Calculated properties

Mg3PoSe2 [P63/mmc] | DFT-HSE06 | theoretical Eg: 0.87 eV
RbBaCoH6 [F-43m, No. 216] | DFT-r2SCAN | formation enthalpy: -0.45 eV/atom